DFT results

SCAN+rVV10 predicts that HfTi2SnS8 [P3m1] has a directionally averaged hole effective mass (harmonic mean) of 0.274 m_e.
PBEsol gives Pd₅Si [Cmmm] a cell volume per atom of 14.3 Å³/atom.